First-principles data

tetragonal Hf4CN2 (I4/mmm, No. 139)
functional: SG4
DOS near E_F (about ±0.2 eV): 0.456 states/eV per atom

Mg4IrCu2, (0001) film, thickness ≈ 14 Å, indices referred to the ordered cell
functional: WC
DOS near E_F (about ±0.2 eV): 0.560 states/eV per atom

tetragonal Ni5CuAl4 (P4/mmm, No. 123), fixed Ni5CuGa4 cell
functional: GGA-PBEsol
DOS near E_F (about ±0.2 eV): 0.461 states/eV per atom

rhombohedral Nb2NiAl3 (R-3m, No. 166)
functional: r²SCAN
DOS near E_F (about ±0.2 eV): 0.563 states/eV per atom

LaPdCuZn (R3m), -3.6% biaxial strain in the (11-20) plane, other dimensions held
functional: r2SCAN+D3(BJ)-ATM+SOC
DOS near E_F (about ±0.2 eV): 0.524 states/eV per atom
mean Fermi velocity ⟨v_F⟩: 5.249 10⁵ m/s
strain-induced change in total energy: 31.72 meV atom⁻¹
average in-plane stress (tensile positive): -7.847 GPa

orthorhombic Nb5In3 (Cmmm, No. 65)
functional: HSE06
DOS near E_F (about ±0.2 eV): 0.471 states/eV per atom

trigonal CaLaPd2As2 (P-3m1, No. 164)
functional: HSE06
DOS near E_F (about ±0.2 eV): 0.197 states/eV per atom

hexagonal ZrPdSn (P63/mmc, No. 194)
functional: r2SCAN+rVV10
DOS near E_F (about ±0.2 eV): 0.666 states/eV per atom
E − E(F-43m): 147.4 meV atom⁻¹

La2Pd2PBiO2 (P4mm), at 5 GPa
functional: GGA-PBEsol
DOS near E_F (about ±0.2 eV): 0.443 states/eV per atom

Ba2Rh2Si3Ge3 (C2)
functional: PBEsol+SOC
DOS near E_F (about ±0.2 eV): 0.413 states/eV per atom

monoclinic tungsten diarsenide (C2/m, No. 12)
functional: HSE06
DOS near E_F (about ±0.2 eV): 0.255 states/eV per atom

tetragonal Mg3Lu4Al (P4/mmm, No. 123), (001)-plane biaxial strain: +1.2%
functional: r²SCAN
DOS near E_F (about ±0.2 eV): 0.720 states/eV per atom
strain-induced change in total energy: 1.335 meV atom⁻¹
average in-plane stress (tensile positive): 0.808 GPa

Ta4SiC2As (P-6m2)
functional: r2SCAN+SOC
DOS near E_F (about ±0.2 eV): 0.234 states/eV per atom

Ti3Au (P4/mmm), +1% biaxial strain in the (001) plane
functional: LDA+SOC
DOS near E_F (about ±0.2 eV): 1.026 states/eV per atom
mean Fermi velocity ⟨v_F⟩: 1.991 10⁵ m/s

tetragonal Zr3Se2 (I4/mmm, No. 139), P = 3 GPa
functional: LDA
DOS near E_F (about ±0.2 eV): 0.484 states/eV per atom

LuTeSe2O (P4/nmm)
functional: r²SCAN
DOS near E_F (about ±0.2 eV): 0.138 states/eV per atom

rhombohedral Ta2ZnGa3 (R-3m, No. 166)
functional: r2SCAN+SOC
DOS near E_F (about ±0.2 eV): 0.219 states/eV per atom

antiperovskite La3InN (Pm-3m, No. 221), (001)-plane biaxial strain: +4.5%
functional: vdW-DF-cx
DOS near E_F (about ±0.2 eV): 0.549 states/eV per atom
strain-induced change in total energy: 46.37 meV atom⁻¹
average in-plane stress (tensile positive): 5.715 GPa

tetragonal Ag2CdPbO4 (I-42m, No. 121)
functional: TASK
DOS near E_F (about ±0.2 eV): 0.240 states/eV per atom

Sc3S2 (R-3m)
functional: HSE06
DOS near E_F (about ±0.2 eV): 0.567 states/eV per atom
Hill-averaged shear modulus G_H: 56.52 GPa
Young's modulus (Voigt–Reuss–Hill average): 140.5 GPa
second-order elastic constant C11: 169.9 GPa
second-order elastic constant C12: 34.12 GPa
second-order elastic constant C13: 63.73 GPa

orthorhombic Zr2OF5 (Imm2, No. 44), fixed Ti2OF5 cell
functional: BEEF-vdW
DOS near E_F (about ±0.2 eV): 0.679 states/eV per atom

orthorhombic GaAl3N3As (Amm2, No. 38), fixed GaAl3N3P cell
functional: HSE06
DOS near E_F (about ±0.2 eV): 0.047 states/eV per atom

Ca2ScAuS6 (Fm-3m)
functional: GGA-PBEsol
DOS near E_F (about ±0.2 eV): 0.551 states/eV per atom

hexagonal TaNiSi (10-10) (P-62m, No. 189), 21.2 Å thin film
functional: GGA-PBEsol
DOS near E_F (about ±0.2 eV): 0.776 states/eV per atom